{"compound": "AuNi3C", "space_group": "Pm-3m", "method": "DFT (r2SCAN)", "remark": "metallic, and in good metals electrons carry most of the heat", "bulk/shear modulus ratio": 3.09, "longitudinal wave velocity [km s⁻¹]": 5.24, "vt [km s⁻¹]": 2.49, "average acoustic velocity [km s⁻¹]": 2.80, "Debye temperature TD [K]": 375, "theoretical minimum κL [W/m-K]": 1.1}
{"compound": "AuCdRbSe2", "space_group": "Cmme", "method": "r2SCAN+rVV10", "average Bader charge of Rb [e]": 0.83, "average Bader charge of Cd [e]": 0.78, "average Bader charge of Au [e]": -0.11, "average Bader charge of Se [e]": -0.75}
{"compound": "Ru3HfSc2Si3", "space_group": "Amm2", "method": "DFT (r2SCAN)", "calculated band gap [eV]": 0.00}
{"compound": "IrAl2O6", "space_group": "P42/mnm", "method": "hybrid DFT (HSE06)", "calculated Eg^dir [eV]": 1.12}
{"compound": "Mn2Pb2O5", "space_group": "Pnma", "method": "r2SCAN+U shifted to the HSE06 gap", "RI at 589 nm (along a)": 3.00, "b-axis refractive index at 589 nm": 2.95, "index of refraction along c at a wavelength of 589 nm": 2.94}
{"compound": "C10H2F4O2S", "space_group": "P-1", "system": "at 4 GPa", "method": "r2SCAN+D3(BJ)", "frequency of the lowest Γ-point optical mode (negative values denote imaginary frequencies) [cm⁻¹]": 74.60}
{"compound": "cubic Fe4N (110) contact to cubic BAs (110)", "method": "r2SCAN+rVV10 with HSE06 band edges", "remark": "this method failed a lab check: a barrier's change between two metals on one substrate", "barrier height ΦBn [eV]": 1.32, "barrier height ΦBp [eV]": 0.438}
{"compound": "Cs2PaF7", "space_group": "C2/c", "system": "(001) surface, 7.0 Å film", "method": "HISS", "remark": "doubtful: it includes the strain energy of another functional's geometry", "γ_surf [J/m²]": 0.14}
{"compound": "Cr3Mo2V4", "space_group": "P-3m1", "method": "DFT (r2SCAN)", "real part ε1 of the complex permittivity for 633 nm light": 1.6, "imaginary part of the dielectric function at 633 nm": 35}
{"compound": "CsNa2ScCl6", "space_group": "R3", "method": "DFT (r2SCAN)", "static dielectric constant": 7.2}
{"compound": "Mg2SO", "space_group": "Cmmm", "system": "+5.4% shear strain between [010] and [100]", "method": "PBE0", "calculated band gap [eV]": 3.98}
{"compound": "Tl2PbCu(NO2)6", "space_group": "Fmmm", "method": "r2SCAN+U", "number of electrons in occupied 6s states per Tl atom": 1.9, "VBM-referenced center of mass of the occupied Tl 6s partial DOS [eV]": -4.07, "number of electrons in occupied 6p states per Tl atom": 0.4, "VBM-referenced center of mass of the occupied Tl 6p partial DOS [eV]": -5.79, "number of electrons in occupied 6s states per Pb atom": 2.0, "VBM-referenced center of mass of the occupied Pb 6s partial DOS [eV]": -6.14}
{"compound": "film of cubic CoSi (111) on tetragonal TiH2 (101)", "method": "r2SCAN+rVV10", "interface separation energy [J/m²]": 3.21, "minimum distance across the interface d_min [Å]": 1.62, "work function difference (CoSi minus TiH2) [eV]": 0.764}
{"compound": "CaSr5Se6", "space_group": "C2/m", "method": "r2SCAN + SOC", "SOC-induced split-off energy of the valence band [eV]": 0.40, "SOC-induced valence-band spin splitting [meV]": 0.00, "linear-in-k valence-band spin-splitting parameter [eV Å]": 0.00, "conduction-band spin splitting Δc [meV]": 0.00, "CB spin-splitting coefficient α [eV Å]": 0.00}
{"compound": "InZrNi2", "space_group": "Pmma", "method": "DFT (r2SCAN)", "Ni-3d N(EF) per eV per Ni atom": 0.42, "Zr-4d N(EF) per eV per Zr atom": 0.63, "In-5s N(EF) per eV per In atom": 0.031, "In-5p N(EF) per eV per In atom": 0.22}
{"compound": "Nb2LiO5", "space_group": "Cmcm", "method": "DFT (r2SCAN)", "stiffness coefficient c11 [GPa]": 296, "stiffness coefficient c12 [GPa]": 123, "stiffness coefficient c13 [GPa]": 85.3, "stiffness coefficient c22 [GPa]": 188, "stiffness coefficient c23 [GPa]": 68.6, "stiffness coefficient c33 [GPa]": 203}
{"compound": "Y2RhSi", "space_group": "Amm2", "method": "isotropic Eliashberg theory in r2SCAN", "superconducting critical temperature Tc from the isotropic Eliashberg equations [K]": 1.3}
{"compound": "SrAu2Ge2", "space_group": "P4/nmm", "system": "(110) surface, 8.9 Å film", "method": "DFT-PBEsol", "γ_surf [J/m²]": 0.87}
{"compound": "Ag (100)/1L-GaTe contact", "method": "r2SCAN+rVV10", "rigid work of separation [J/m²]": 0.594, "interlayer spacing at the contact [Å]": 2.727, "WF of the contact [eV]": 4.313}
{"compound": "PtIrCaSi2", "space_group": "P4/nmm", "method": "DFT (r2SCAN)", "modulus of elasticity in shear [GPa]": 65.7, "elastic modulus (E) [GPa]": 173, "Poisson's coefficient ν": 0.31, "crystal density [g/cm^3]": 9.46, "K [GPa]": 153, "universal anisotropy index (5G_V/GR + KV/KR − 6)": 0.08}
{"compound": "Ga2Os5Si6", "space_group": "I4122", "method": "r2SCAN+rVV10", "mean atomic volume [Å³/atom]": 14.0}
{"compound": "YbO2H2Cl", "space_group": "P21/m", "method": "r2SCAN+rVV10", "electric field gradient (EFG) Vzz at chlorine nuclei [×10²¹ V/m²]": -4.98, "EFG asymmetry parameter η at the Cl site": 0.48, "magnitude of the Cl quadrupole coupling constant [MHz]": 9.83, "highest zero-field quadrupole resonance frequency of the Cl nuclei [MHz]": 5.10}
{"compound": "W2Ta2SSe7", "space_group": "P3m1", "system": "S_i^{0}, 36-atom cell", "method": "r2SCAN+SOC", "electronic DOS in a window of about ±0.4 eV centered on the Fermi energy [states/eV per atom]": 0.350}
{"compound": "C16H13N3O", "space_group": "Pc", "method": "r2SCAN+rVV10", "number of electrons in occupied 2p states per N atom": 3.7, "VBM-referenced center of mass of the occupied N 2p partial DOS [eV]": -5.09}
{"compound": "Er2DyCs3Te6", "space_group": "C2/m", "method": "r2SCAN+rVV10", "Er–Te nearest-neighbor distance [Å]": 3.07, "Dy–Te nearest-neighbor distance [Å]": 3.09, "Cs–Te nearest-neighbor distance [Å]": 3.76}
{"compound": "Ni2GeB2O6", "space_group": "R-3", "method": "r2SCAN+U+rVV10", "electric field gradient (EFG) Vzz at nickel nuclei [×10²¹ V/m²]": 0.92, "EFG asymmetry parameter η at the Ni site": 0.01, "magnitude of the Ni quadrupole coupling constant [MHz]": 3.60, "highest zero-field quadrupole resonance frequency of the Ni nuclei [MHz]": 1.80, "electric field gradient (EFG) Vzz at germanium nuclei [×10²¹ V/m²]": -2.88, "EFG asymmetry parameter η at the Ge site": 0.00}
{"compound": "Al2Mg2Te2Se3", "space_group": "P-3m1", "method": "r2SCAN+rVV10", "first-order pressure coefficient of the electronic gap [meV/GPa]": -47.9, "calculated band-gap deformation potential dE_g/d ln V [eV]": 1.55, "calculated logarithmic volume derivative of the minimum direct bandgap [eV]": 0.70, "K [GPa]": 32.3}
{"compound": "SnGe6As", "space_group": "P-3m1", "method": "DFT (r2SCAN)", "K0 [GPa]": 55}
{"compound": "Y3Co11B4", "space_group": "P6/mmm", "system": "(0001) surface, ending in 3 Co over YB2, 3 Co and YB2", "method": "DFT (r2SCAN)", "work function [eV]": 4.56}
{"compound": "SnNb4C2Se", "space_group": "P-6m2", "method": "DFT (r2SCAN)", "real part ε1 of the complex permittivity for 633 nm light": -4.7, "imaginary part of the dielectric function at 633 nm": 18}
{"compound": "SmSI-type HfNCl", "method": "r2SCAN+rVV10 and r2SCAN", "hole polaron coupling constant (Froehlich alpha)": 1.87, "hole polaron stabilization energy [meV]": 104, "h⁺ polaron eff. mass [m₀]": 1.6, "average energy of the polar longitudinal-optic modes [meV]": 54}
{"compound": "Sn8Cd3Be4RuP16", "space_group": "P1", "method": "r2SCANh", "mean atomic volume [Å³/atom]": 21.9}